First-principles data

Calculations on melt-quenched amorphous Si37C31H18N14 (density 2.300 g/cm³) with r²SCAN with HSE06's shift (remark: a learned potential made the glass; this method failed a lab check: refractive index) yield a refractive index n at λ = 633 nm of 2.223.
With r²SCAN with HSE06's shift, we obtain for amorphous In30Si28Ga22Zn20 oxide (remark: a learned potential made the glass) a refractive index n at λ = 633 nm of 1.835.
With r²SCAN with HSE06's shift, we obtain for melt-quenched amorphous Si82C13H5 (density 2.336 g/cm³) (remark: a learned potential made the glass; this method failed a lab check: refractive index) a refractive index n at λ = 633 nm of 4.073.
Calculations on melt-quenched amorphous Si72H28 (density 2.238 g/cm³) with r²SCAN with HSE06's shift (remark: a learned potential made the glass; this method failed a lab check: refractive index) yield a refractive index n at λ = 633 nm of 3.846.
With r²SCAN with HSE06's shift, we obtain for melt-quenched amorphous ZnO–In2O3–SnO2 (48.2 mol% ZnO, 20.5 mol% In2O3, 31.3 mol% SnO2) (remark: a learned potential made the glass) a refractive index n at λ = 633 nm of 2.101.